DFT results

orthorhombic MnScAlS4 (space group Imma, No. 74) by r²SCAN => rms displacement at 298 K (Al, a) 0.086 Å, rms displacement at 298 K (Al, b) 0.084 Å, rms displacement at 298 K (Al, c) 0.085 Å, rms displacement at 298 K (S, a) 0.089 Å, rms displacement at 298 K (S, b) 0.088 Å, rms displacement at 298 K (S, c) 0.089 Å
tetragonal CsYSe4 (space group P4/nbm, No. 125) by r²SCAN+rVV10 => energy above hull 0.0 meV/atom, cohesive energy 4.04 eV/atom, density 5.10 g/cm³
tetragonal BeCdSeTe (space group P-4m2, No. 115) by LDA => energy of formation -0.45 eV/atom
HfTe3 (space group P21/m) by r²SCAN => highest phonon energy 25 meV
MgCO3 (space group P321), -2% uniaxial strain along [0001] by r²SCAN => lattice constant a 4.633 Å, lattice constant c 7.462 Å, density 3.028 g/cm³, mean distance to the nearest neighbour 1.450 Å, shortest distance from Mg to its first shell of neighbours 2.081 Å, longest distance from Mg to its first shell of neighbours 2.122 Å; vs experiment: unstrained MgCO3 (magnesite, R-3c): density = 3.037 g/cm³ (given as specific gravity)
monoclinic Ca2GaBiAs (space group P21/m, No. 11) by r²SCAN+rVV10 => resistivity times mean free path along worst axis 81.4 ×10⁻¹⁶ Ω m²
rhombohedral W4C3 (space group R-3m, No. 166), fixed V4C3 cell by r²SCAN+SOC => density of states within about 0.2 eV of the Fermi level 0.393 states/eV per atom
TaMnAl2 (space group P4/mmm) by HSEsol (remark: doubtful: it relaxed to a cell whose proportions differ from the given one's by over 8%) => theoretical band gap 0.00 eV
monoclinic PbCeAg2Cl8 (space group P2/m, No. 10) by r²SCAN+rVV10 shifted to the HSE06 gap => theoretical onset above band gap 0.16 eV, onset of direct absorption at 10 per μm 1.59 eV, direct absorption at 589 nm 18 per μm, efficiency of an ideal solar cell 0.5 μm thick by direct absorption 28.0 %
tetragonal Sc5Rh4Si10 (space group P4/mbm, No. 127) by GGA-PBEsol => phonon energy below which half of the resistivity at 77 K lies 13 meV
FePt3Zn2 (space group P4/mmm) by HSE12s => volume 14.4 Å³/atom
monoclinic CdBeTe2 (space group Cm, No. 8) by r²SCAN+rVV10 => theoretical least direct gap with spin-orbit coupling 1.90 eV
V3WSe8 (space group Cm), at 600 K by r²SCAN+rVV10 => median free path (heat carriers) 40 nm, median speed (heat carriers) 2.4 km/s, median lifetime (heat carriers) 15 ps
Ag2HgGeSeS3 (space group Cm) by r²SCAN => electron mass (at 5° from a) 0.10 m_e, electron mass (along b) 0.11 m_e, electron mass (at 5° from the normal to the ab plane) 0.14 m_e
LiTaO3(11-20) covered by KLaTe2(10-11) by r²SCAN+rVV10 with HSE06 band edges => valence offset (film less substrate) 3.37 eV, conduction offset (film less substrate) 0.08 eV
SnSi6C (space group P3m1) by AM05 (remark: doubtful: it includes the strain energy of another functional's geometry) => energy of formation 0.41 eV/atom
orthorhombic Na3Sr(O2)4 (space group Fmmm, No. 69) by r²SCAN => field gradient Vzz (Sr) 4.58 ×10²¹ V/m², field gradient's asymmetry (Sr) 0.61, quadrupole coupling size (Sr) 33.8 MHz, highest NQR line (Sr) 5.45 MHz
monoclinic SrLaAgSe3 (space group P21/m, No. 11) by r²SCAN+rVV10 => theoretical least direct gap 1.52 eV
cubic indium tungstate (In2W3O12) (space group P213, No. 198) by GGA-PBEsol (remark: with most of the surface rearranged) => flatness of the equilibrium shape 1, elongation of the equilibrium shape 1
hexagonal WMoSe2S2 (space group P-6m2, No. 187) by HSE06+D3 => volume 17.9 Å³/atom
PbZrO3/SrSnO3 heterojunction grown on PbSn0.75Ti0.25O3(001) by a dielectric-dependent hybrid + SOC => hole barrier from the first layer into the second 1.45 eV, theoretical first layer's gap 3.37 eV, theoretical second layer's gap 4.33 eV
BaGdO3 (space group Imma) by HSE => theoretical band gap 0.00 eV
monoclinic C14H10Cl4 (space group P21, No. 4) by r²SCAN+rVV10 => energy above hull 177 meV/atom, cohesive energy 4.95 eV/atom, density 1.63 g/cm³
rhombohedral LiErS2 (space group R-3m, No. 166) by r²SCAN => field gradient Vzz (Li) 0.02 ×10²¹ V/m², field gradient's asymmetry (Li) 0.00, quadrupole coupling size (Li) 0.019 MHz, highest NQR line (Li) 0.010 MHz, field gradient Vzz (S) -0.27 ×10²¹ V/m², field gradient's asymmetry (S) 0.00
PtAg3 (space group C2/m) by r²SCAN+SOC => density of states within about 0.2 eV of the Fermi level 0.349 states/eV per atom, mean Fermi velocity 7.918 10⁵ m/s
monoclinic K3DyY2O6 (space group C2/m, No. 12) by r²SCAN => mean Bader charge (K) 0.81 e, mean Bader charge (Dy) 2.11 e, mean Bader charge (Y) 2.16 e, mean Bader charge (O) -1.48 e
hexagonal La2Si3O9 (space group P63/m, No. 176), evaluated at temperature T = 300 K by r²SCAN => lattice thermal conductivity within one 100 nm grain (a) 2.5 W/(m K), lattice thermal conductivity within one 100 nm grain (b) 2.5 W/(m K), lattice thermal conductivity within one 100 nm grain (c) 2.2 W/(m K)
trigonal ZnFeNpO6 (space group P-31c, No. 163) by HSE => theoretical band gap 2.54 eV
Cs2SiSe3 (space group C2/m) by r²SCAN+rVV10 => gap slope with pressure 33.3 meV/GPa, theoretical gap slope with log volume -0.52 eV, theoretical least direct gap slope with log volume -0.94 eV, hydrostatic bulk modulus 15.7 GPa
Y6Si2SbTe3 (space group C2/m) by r²SCAN+rVV10 => reflectance (450 nm) 33 %, reflectance (550 nm) 35 %, reflectance (633 nm) 38 %, reflectance (650 nm) 38 %
amorphous Si–As–Te–S (30 at.% Si, 35 at.% As, 12 at.% Te and 23 at.% S) by r²SCAN with HSE06's shift (remark: a learned potential made the glass; this method failed a lab check: Tauc gap, between like materials) => theoretical Tauc gap 1.280 eV
rhombohedral La2CoCuO6 (space group R-3, No. 148), O_i (q = 0) center, 40 atoms/cell by HSE (remark: doubtful: the cells may be in different spin or electronic states, so their differences needn't come from the stated change) => density of states within about 0.4 eV of the Fermi level 0.027 states/eV per atom, spin polarisation near the Fermi level -88.39 %, largest spin moment on one atom 1.133 μB